## Zr2Br3Cl3 [P-62m]
r²SCAN+rVV10 results
phonon contribution to the entropy (T = 50 K): 53.6 J/(mol K)
phonon contribution to the entropy (T = 100 K): 126.4 J/(mol K)
phonon contribution to the entropy (T = 200 K): 236.0 J/(mol K)
phonon contribution to the entropy (T = 298 K): 308.8 J/(mol K)
phonon contribution to the entropy (T = 600 K): 444.0 J/(mol K)
phonon contribution to the entropy (T = 1000 K): 544.8 J/(mol K)

## Be4B (tetraberyllium boride) [P4/nmm]
r2SCAN results
convex hull distance ΔE_hull: 16 meV/atom
E_coh: 4.29 eV atom⁻¹
electronic DOS g(E_F): 0.09 per eV per atom
bare Sommerfeld coefficient: 1.05 mJ/(mol K²)
theoretical density: 1.98 g cm⁻³
experiment: density 1.94 g/cm³ (tetragonal, theoretical density)